| compound | space group | system | functional | remark | result | experiment |
|---|---|---|---|---|---|---|
| (01-1)-oriented triclinic Cu3Cr4(PO4)6 surface | P-1 | terminated by O over half a layer of O, Cu and PO2, from the bulk band edges | r2SCAN+U | - | E_vac − E_CBM 5.79 eV | - |
| Mo5CuAl2 | P-4m2 | neutral Al-on-Mo antisite (next to 4 Al, 2 Cu and 8 Mo), 32-atom cell, from the pure elements | HSE06 | doubtful: it includes the strain energy of another functional's geometry | E_f -0.76 eV | - |
| cubic Sc2RuAl | Fm-3m | - | r²SCAN | - | colour parameter L* 74; a* (CIELAB colour) -5; b* value 2; chroma (C*_ab) 6 | - |
| Ge(110) [Fd-3m] grown on Ca3SnO(110) [Pm-3m] | - | - | r2SCAN+rVV10 | - | work of separation 1.63 J/m2; minimum interfacial distance 2.57 angstrom; dipole-induced potential shift at the interface 2.48 eV | - |
| tetragonal HfZn2Al | P4/mmm | - | PBEsol | - | V/N 15.9 Å3/atom | - |
| rhombohedral ZnPdF6 | R-3 | F self-interstitial | r2SCAN with HSE06 band edges | - | PL FWHM (300 K, hole capture, initial charge -1) 0.57 eV | - |
| tetragonal Rb2Cu2TiS4 | P4_2/mcm | - | HSEsol | - | computed smallest valence-to-conduction band separation at the same k-point 3.01 eV | - |
| Ba2GaTaO6 | Fm-3m | holes | r2SCAN + SOC | - | Seebeck coefficient S at T = 600 K and doping concentration 1e+18 cm⁻³ 818 uV/K; Seebeck coefficient S at T = 600 K and doping concentration 1e+19 cm⁻³ 620 uV/K; Seebeck coefficient S at T = 600 K and doping concentration 1e+20 cm⁻³ 421 uV/K; Seebeck coefficient S at T = 600 K and doping concentration 1e+21 cm⁻³ 225 uV/K | - |
| Rb3ZnH5 | I4/mcm | - | r²SCAN | - | bulk modulus 16 GPa | - |
| orthorhombic yttrium fluoride | Pnma | Pd diffusing interstitially, orthorhombic, charge state 0 | r²SCAN | - | E_m along [0 1 0] 0.55 eV; upper-bound migration barrier for 3D percolation 1.00 eV | - |
| monoclinic CoPdPt | C2/m | - | r²SCAN | - | computed band gap with SOC 0.00 eV | - |
| tetragonal ZrPd5Al4 | P4/mmm | - | r²SCAN | - | modulus of elasticity in shear 54.3 GPa; elastic modulus (E) 147 GPa; transverse contraction ratio 0.35; ρ 8.11 g/cc; bulk modulus (K) 164 GPa; universal anisotropic index 1.8 | - |
| monoclinic CsPbCuF6 | C2/m | - | r2SCAN+U | - | energy above hull (E_hull) 22 meV per atom; ρ 5.23 g/cc; formation energy with SOC -2.334 eV per atom | - |
| Cmcm TiSi2(010) on P-4m2 AlInP2(001) [zincblende (100)] | - | - | r2SCAN+rVV10 | this method failed a lab check: work of separation | work of separation 1.81 J/m2 | - |
| cubic ScRhNiLi | F-43m | - | PET-OMat-S (machine-learned potential) | - | G_H 33.17 GPa; polycrystalline Young's modulus (Hill) 89.90 GPa; elastic stiffness coefficient c11 128.6 GPa; elastic stiffness coefficient c12 90.93 GPa; elastic stiffness coefficient c44 48.46 GPa; ν (Hill average) 0.355 | - |
| SiO2(100) [P4_12_12] grown on Cu2ZnSiTe4(110) [I-42m] | - | - | r2SCAN+rVV10 | - | minimum interfacial distance 1.96 angstrom | - |
| amorphous Ta44Si37Hf19 oxide | - | - | r2SCAN+rVV10 | a learned potential made the glass; this method failed its lab check; its conductivities tend to be low | AF thermal conductivity at 100 K 0.325 W m-1 K-1; AF thermal conductivity at 150 K 0.429 W m-1 K-1; AF thermal conductivity at 200 K 0.503 W m-1 K-1; AF thermal conductivity at 250 K 0.560 W m-1 K-1; AF thermal conductivity at 400 K 0.664 W m-1 K-1; AF thermal conductivity at 500 K 0.702 W m-1 K-1 | - |
| InTaOBr2Cl2 | C2 | - | r2SCAN+rVV10 | - | m_dh* 2.6 m0; effective density of states at the valence band edge at room temperature 1.1e+20 per cm³; energy separation between the two highest valence bands 0.81 eV | - |
| Mg6Ag2Zn | P-3m1 | - | r²SCAN | - | bulk modulus 54 GPa | - |
| tetragonal Ti15TaO32 | P-4m2 | - | r2SCAN+U | - | Fermi-level density of states g(E_F) in the presence of SOC 0.10 per eV per atom | - |
| amorphous Te0.76Si0.15Sb0.09 | - | - | r2SCAN+rVV10 | a learned potential made the glass; this method failed its lab check; its conductivities tend to be low | κ_AF at room temperature 0.117 W m-1 K-1; thermal diffusivity coefficient at room temperature 0.107 mm²/s | - |
| T-gadolinium tantalate | - | - | r²SCAN | - | avg. Bader vol. (Gd) 13.7 Å3; avg. Bader vol. (Ta) 10.0 Å3; avg. Bader vol. (O) 13.2 Å3 | - |
| La18Co28In3 | I4/mmm | - | r²SCAN | - | V/N 20.5 Å3/atom | - |
| monoclinic ordered MgSiAs0.5P1.5 | C2 | at 600 K | r²SCAN | - | lattice thermal conductivity 8.9 W m-1 K-1; phonon thermal conductivity of the isotopically pure crystal 9.0 W m-1 K-1; lattice thermal conductivity at a crystallite size of 100 nm 4.9 W m-1 K-1; lattice component of thermal diffusivity 4.8 mm²/s; constant-volume heat capacity 1.85 MJ/(m³ K); heat-capacity-weighted anharmonic linewidth (% of frequency) 1.5 | - |
| trigonal Eu2ZnCoO2S2 | P3m1 | - | r²SCAN | - | net magnetization 0.90 T; spin polarisation P(E_F) 100 % | - |
| cubic Zn3Mn5O8 | I-43m | - | r2SCANh | - | ΔE_f -1.86 eV per atom | - |
| monoclinic Ni4Ge3As9 | Cm | - | r²SCAN | - | ΔE_f -0.16 eV per atom | - |
| alpha-scandium | - | - | r²SCAN | - | a-axis thermal pressure coefficient at room temperature 1.8 MPa/K; ∂P_b/∂T at constant strain at room temperature 1.8 MPa/K; compressive thermal stress along c per unit temperature rise in a fixed cell at room temperature 1.4 MPa/K | - |
| CoNiCuAl2 | P3m1 | neutral Cu vacancy, 30-atom cell | r²SCAN | - | average outward breathing displacement of the defect's nearest neighbours 0.001 angstrom; max. displacement of host atoms 0.083 angstrom | - |
| chalcopyrite cadmium silicon arsenide | - | - | vdW-DF2 | - | cell parameter a 6.152 angstrom; cell length c 11.381 angstrom | a = 5.884, c = 10.882 Å (chalcopyrite, 298 K) |
| trigonal LiLaMg2Ge2 | P-3m1 | - | r²SCAN | - | avg. Bader vol. (Li) 3.9 Å3; avg. Bader vol. (La) 24.2 Å3; avg. Bader vol. (Mg) 7.3 Å3; avg. Bader vol. (Ge) 43.2 Å3 | - |
| CaS(100) [Fm-3m] grown on CdS(110) [F-43m] | - | - | r2SCAN+rVV10 | - | work of separation 0.728 J/m2; minimum interfacial distance 2.69 angstrom; dipole-induced potential shift at the interface -1.61 eV | - |